DFT results

compound; space group; case; method; remark; result; experiment
NaCeCuTe3; Cmcm; -; r²SCAN+rVV10; -; "electron density of states mass 30 m_e; effective density of conduction states at 300 K 4.1e+21 per cm³; distance to the next conduction band 0.00 eV; hole mass 1.4 m_e; hole density of states mass 3.7 m_e; effective density of valence states at 300 K 1.8e+20 per cm³"; -
Li2SrGeS4; I-42m; S-site vacancy; HSE; further charges may be stable; "transition level above valence band (+2/+1) 1.03 eV; transition level below conduction band (+2/+1) 2.22 eV; transition level above valence band (+1/0) 1.14 eV; transition level below conduction band (+1/0) 2.10 eV"; -
FeF3; Pm-3m; -; r²SCAN+U; -; net magnetic moment 0.00 μB/atom; -
C32H18F4; P-1; -; r²SCAN+rVV10 shifted to the HSE06 gap; -; "refractive index at long wavelengths 1.96; electronic permittivity 3.86; refractive index at 589 nm 2.14; birefringence at long wavelengths 0.773; birefringence at 589 nm 1.107; onset of direct absorption at 1 per μm 2.74 eV"; -
L21 Ru2CrSn(111) surface; -; outermost layer 0.25 Cr (out of Cr), subsurface 0.75 Ru (out of Ru) and Sn; r²SCAN; -; work function 3.85 eV; -
C14H14O2; P-1; -; HSE; -; "calculated least direct gap 4.81 eV; calculated band gap with spin-orbit coupling 4.81 eV"; -
alpha-Bi2O3; -; -; r²SCANh; -; "electronic permittivity 5.51; lowest optical vibration at Γ 37 cm⁻¹; highest vibration at Γ, with the longitudinal shift 588 cm⁻¹"; -
La2RhIr4Ge3; P-4m2; -; r²SCAN; -; volume 18.7 Å³/atom; -
SrLaAuSe3; Cmcm; -; r²SCAN+rVV10; -; "gap slope with pressure 18.7 meV/GPa; calculated gap slope with log volume -0.93 eV; calculated least direct gap slope with log volume -0.93 eV; hydrostatic bulk modulus 49.7 GPa"; -
gray As; -; +1.2% (0001) biaxial strain; B3PW91; -; calculated band gap 0.00 eV; unstrained As (amorphous): band gap = 1.18 eV (300 K)
LiFe2O2(BO3); Pbam; -; r²SCAN+U; -; bulk modulus 145 GPa; -
FeAl3(112) surface; P42/mnm; without spin polarization; r²SCAN; may be polar; surface energy 1.98 J/m2; -
Cr5Rh6Ir; Immm; -; r²SCAN; -; "mean Bader basin volume (Cr) 10.2 Å³; mean Bader basin volume (Rh) 15.9 Å³; mean Bader basin volume (Ir) 16.4 Å³"; -
Ba6Zn6ZrS14; I4/mcm; -; r²SCAN+rVV10; -; "electron density of states mass 3.9 m_e; effective density of conduction states at 300 K 1.9e+20 per cm³; distance to the next conduction band 0.00 eV; hole mass 1.9 m_e; hole density of states mass 2.9 m_e; effective density of valence states at 300 K 1.2e+20 per cm³"; -
Ge; Fd-3m; interstitial F (F_i) diffusion, diamond-cubic, 1- charge state; HSE; -; migration barrier (in all three dimensions) 0.66 eV; -
InAl5AsSb5; P3m1; -1.5% biaxial strain in the (11-20) plane; HSE; -; lowest optical phonon at the zone centre (negative if imaginary) 32.15 cm⁻¹; -